Computed values

| Compound | Symmetry | Case | Method | Remark | Result | observed |
|---|---|---|---|---|---|---|
| ZnAlAsS | R3m | - | r²SCAN | - | rms displacement along one axis at 298 K (Zn) 0.107 Å; rms displacement along one axis at 298 K (Al) 0.090 Å; rms displacement along one axis at 298 K (As) 0.086 Å; rms displacement along one axis at 298 K (S) 0.089 Å | - |
| 4H-Cu | - | - | r²SCAN | - | elastic constant (C11) 246 GPa; elastic constant (C12) 143 GPa; elastic constant (C13) 101 GPa; elastic constant (C33) 286 GPa; elastic constant (C44) 46.1 GPa | - |
| ordered Hf₀.₇₅Ti₀.₂₅O₂ | C2/m | - | HSE | - | mean distance from the Ti site to its 6 nearest neighbours 1.980 Å | - |
| BaCdPF | P4/nmm | p-type carriers | r²SCAN + spin-orbit coupling | - | Seebeck coefficient at 300 K (doping 1e+18 per cm³) 595 μV/K; Seebeck coefficient at 300 K (doping 1e+19 per cm³) 398 μV/K; Seebeck coefficient at 300 K (doping 1e+20 per cm³) 208 μV/K; Seebeck coefficient at 300 K (doping 1e+21 per cm³) 46 μV/K | - |
| Sc3Co2Ge3 | Cmcm | - | r²SCAN+rVV10 | - | density 5.99 g/cm³; energy above competing phases 14 meV/atom; cohesive energy 5.10 eV/atom; states at Fermi level 0.36 per eV per atom | - |
| Sr₄As₂O (101) surface | I4/mmm | terminated by Sr over As, from the bulk band edges | r²SCAN+rVV10 | - | surface electron affinity 1.22 eV | - |
| Sc₃MgN | Pm3̄m | - | G0W0@r²SCAN | - | lifetime of electrons at 2 eV by G0W0 3.28 fs; inelastic mean free path of electrons at 2 eV by G0W0 0.7 nm; inelastic mean free path of electrons at 5 eV by G0W0 0.2 nm; lifetime of holes at 2 eV by G0W0 1.6 fs; inelastic mean free path of holes at 2 eV by G0W0 0.8 nm | - |
| Cs₂PbMnCl₆ | Fm3̄m | - | r²SCAN+U+rVV10 shifted to the HSE06 gap | - | onset of direct absorption at 10 per μm 4.72 eV; direct absorption at 589 nm 0.00 per μm; efficiency of an ideal solar cell 0.5 μm thick by direct absorption 0.0 % | - |
| Nb3AlC2 | P63/mmc | - | r²SCAN | - | superconducting gap 0.084 meV; London penetration depth 98 nm; coherence length 600 nm; Sommerfeld coefficient with phonon enhancement 5.1 mJ/(K² mol of formula units); states of both spins at Fermi level 0.26 per eV per atom; plasma energy 2.4 eV | - |
| amorphous germanium-arsenic-selenium (30 at.% Ge, 21 at.% As and 49 at.% Se) | - | - | r²SCAN+rVV10 | a learned potential made the glass | density 4.509 g/cm³; Young's modulus 24.487 GPa; mean coordination 2.793; mean bond length 2.424 Å; formation energy -0.107 eV/atom | - |
| Ca₂Pd₂Ag | C2/c | - | r²SCAN | - | formation energy -0.60 eV/atom | - |
| CsK₂InCl₆ | R3 | +1% (0001) biaxial strain | DFT-LDA | - | energy relative to the unstrained cell 0.569 meV/atom; mean in-plane stress, positive in tension 0.294 GPa | - |
| ilmenite CdSnO3 | R-3 | +1% uniaxial strain along [11-20] | DD-RSH-CAM | - | calculated smallest direct gap 4.042 eV | unstrained CdSnO3 (ilmenite, R-3): band gap 3.07 eV |
| Pd₃NiCu₂ | P4/mmm | - | r²SCAN | - | net magnetic moment 0.24 μB/atom | - |
| Cu₂InAlSeS₃ | P1 | - | r²SCAN | signs depend on the cell's orientation | piezoelectric strain coefficient (d21) -0.5 pC/N; piezoelectric strain coefficient (d22) -0.3 pC/N; piezoelectric strain coefficient (d23) 0.3 pC/N; piezoelectric strain coefficient (d24) 0.0 pC/N; piezoelectric strain coefficient (d25) 4.3 pC/N; piezoelectric strain coefficient (d26) 0.2 pC/N | - |
| NaMgCrF₆ | P3̄1c | - | r²SCAN+U | - | site moments (Cr) 2.42 μB | - |
| Al12Co2Ni | C2/m | - | PET-OMat-S (machine-learned potential) | - | formation energy -0.21 eV/atom | - |
| Li3TlTiS4 | P-43m | Ti vacancy | r²SCAN+rVV10 with HSE06 band edges | further charges may be stable | zero phonon line (electron capture at charge +1) 2.06 eV; relaxation energy (electron capture at charge +1) 0.77 eV; mean phonon energy (electron capture at charge +1) 24 meV; lower bound on the Huang Rhys factor (electron capture at charge +1) 31.6; classical barrier to nonradiative capture (electron capture at charge +1) 0.55 eV; emission peak if radiative (electron capture at charge +1) 1.30 eV | - |
| Au5SnSi | P4/mmm | - | r²SCAN | - | field gradient Vzz (Sn) -3.26 ×10²¹ V/m²; field gradient's asymmetry (Sn) 0.00; field gradient Vzz (Si) 2.32 ×10²¹ V/m²; field gradient's asymmetry (Si) 0.00 | - |
| CaMgTe₂ | R3̄m | electrons in the conduction band | r²SCAN + spin-orbit coupling | - | Seebeck coefficient at 600 K (doping 1e+18 per cm³) -616 μV/K; Seebeck coefficient at 600 K (doping 1e+19 per cm³) -418 μV/K; Seebeck coefficient at 600 K (doping 1e+20 per cm³) -232 μV/K; Seebeck coefficient at 600 K (doping 1e+21 per cm³) -95 μV/K | - |
| Al₅NAs₂Sb₂ | Cm | under an applied pressure of 1 GPa | r²SCAN | - | longest distance from Sb to its first shell of neighbours 2.647 Å; change in volume -1.669 % | - |
| baddeleyite-type HfO₂ | - | nitrogen–copper defect pair (N(O)–Cuᵢ) | r²SCAN | the host may rearrange around N_O–Cu_i(-2) | binding energy (positive if they attract) (N_O(-1) + Cu_i(-1) → N_O–Cu_i(-2)) 0.15 eV | - |
| rhombohedral BaBiO3 | R-3 | K substituting for Bi (site 2 of 2), 1 in 8 | DFT-LDA | doubtful: it includes the strain energy of another functional's geometry | substitution energy 1.02 eV | - |
| Ta5VSe4 | Cmmm | - | rVV10 | - | formation energy -0.42 eV/atom | - |